Computed values

We ran BLYP on Al3CoIrNiZr3 in P-6 ((0001) plane strained biaxially by +2.4%) and found that its density of states within about 0.2 eV of the Fermi energy is 0.510 states/eV per atom. When Mn3Si in Pm-3n (at 2 GPa) is calculated with HSE06, the density of states within about 0.2 eV of the Fermi energy is 0.396 states/eV per atom, the degree of spin polarisation around EF is -43.74 % and the maximum local spin moment is 4.002 μ_B. Experiment gives Mn3Si (D0_3, Fm-3m) at ambient pressure an ordered moment of 0.19 μB (for Mn, 4.2 K, B/D sites). We ran r2SCAN+D3(BJ) on Mg6SnAl in P4/mmm (+0.5% biaxial strain in the (100) plane) and found that its density of states within about 0.2 eV of the Fermi energy is 0.396 states/eV per atom. When C49 zirconium disilicide is calculated with HSE06, the density of states within about 0.2 eV of the Fermi energy is 0.208 states/eV per atom. We ran PBEsol+SOC on MgNi4Zr in F-43m and found that its density of states within about 0.2 eV of the Fermi energy is 0.608 states/eV per atom. We ran r²SCAN on NbRu in Cmcm and found that its density of states within about 0.2 eV of the Fermi energy is 0.695 states/eV per atom, its ⟨vF⟩ is 4.275 10⁵ m/s, its isotropically averaged Drude plasma energy is 5.123 eV and its ρ0λ averaged over transport directions is 9.566 10⁻¹⁶ Ω m². We ran PBEsol on Ag2AuPt in P-6m2 and found that its density of states within about 0.2 eV of the Fermi energy is 0.327 states/eV per atom, its ⟨vF⟩ is 9.634 10⁵ m/s, its modulus of rigidity (Hill average) is 47.36 GPa, its VRH-averaged elastic modulus E is 130.1 GPa, its C11 is 257.8 GPa and its C12 is 146.4 GPa. When trinickel aluminide (100) in Pmmn (6.1 Å thick) is calculated with WC, the density of states within about 0.2 eV of the Fermi energy is 1.502 states/eV per atom. We ran r²SCAN on AuCu4Hf in F-43m (at 8 GPa) and found that its density of states within about 0.2 eV of the Fermi energy is 0.492 states/eV per atom. We ran PBEsol+SOC on ZrCo2 in Fd-3m and found that its density of states within about 0.2 eV of the Fermi energy is 1.239 states/eV per atom. When AuMgPdY in F-43m is calculated with PBEsol, the density of states within about 0.2 eV of the Fermi energy is 0.564 states/eV per atom, the ⟨vF⟩ is 6.837 10⁵ m/s, the modulus of rigidity (Hill average) is 20.81 GPa, the VRH-averaged elastic modulus E is 58.26 GPa, the C11 is 126.0 GPa and the C12 is 82.21 GPa. When AlCu3Pt4 in I4/mmm ((001) plane strained biaxially by +2%) is calculated with AM05, the density of states within about 0.2 eV of the Fermi energy is 0.361 states/eV per atom. When Al3CoNiRh (11-20) in P3m1 (8.2 Å thick) is calculated with optB88-vdW, the density of states within about 0.2 eV of the Fermi energy is 0.429 states/eV per atom and the maximum local spin moment is 0.001 μ_B. When PuNiC2 in Amm2 is calculated with vdW-DF-cx+SOC, the density of states within about 0.2 eV of the Fermi energy is 1.562 states/eV per atom, the maximum local spin moment is 4.421 μ_B and the magnitude of the largest atomic orbital magnetic moment is 2.382 μ_B. We ran optB88-vdW on As2BSc4 in I4/mmm and found that its density of states within about 0.2 eV of the Fermi energy is 0.638 states/eV per atom. We ran PBEsol on ordered HgS0.2Se0.8 in I4/mmm and found that its density of states within about 0.2 eV of the Fermi energy is 0.472 states/eV per atom. When BaCu3O4 in Cmmm (+2.25% uniaxial strain parallel to [001]) is calculated with PBEsol, the density of states within about 0.2 eV of the Fermi energy is 0.337 states/eV per atom, the degree of spin polarisation around EF is 1.37 % and the σ (uniaxial, tension positive) is 1.312 GPa. When AlGa2 in I4/mmm is calculated with PBEsol, the density of states within about 0.2 eV of the Fermi energy is 0.378 states/eV per atom and the ⟨vF⟩ is 12.80 10⁵ m/s. We ran PBEsol on CHf2NTa in R3m and found that its density of states within about 0.2 eV of the Fermi energy is 0.230 states/eV per atom, its modulus of rigidity (Hill average) is 148.7 GPa, its VRH-averaged elastic modulus E is 369.2 GPa, its C11 is 444.4 GPa, its C12 is 114.4 GPa and its C13 is 143.4 GPa. We ran PBEsol on Al2CLa2Mo2 in C2/m and found that its density of states within about 0.2 eV of the Fermi energy is 0.735 states/eV per atom. We ran MS0 on chromium monoxide in P4_2/mmc (cell parameters taken from CuO) and found that its density of states within about 0.2 eV of the Fermi energy is 0.215 states/eV per atom, its ⟨vF⟩ is 5.993 10⁵ m/s, its degree of spin polarisation around EF is -16.37 % and its maximum local spin moment is 3.015 μ_B. We ran LDA on BiNb2SbTi2 in I4mm (cell parameters taken from Zr2Ti2BiSb) and found that its density of states within about 0.2 eV of the Fermi energy is 0.918 states/eV per atom. When CGe2Sn3 in I-4m2 (+2% [001] uniaxial strain, lateral dimensions fixed) is calculated with HSE06, the density of states within about 0.2 eV of the Fermi energy is 0.063 states/eV per atom, the strain energy Es is 3.494 meV per atom and the σ (uniaxial, tension positive) is 2.241 GPa. We ran SCAN on MoPtSe4 in C2/m and found that its density of states within about 0.2 eV of the Fermi energy is 0.509 states/eV per atom.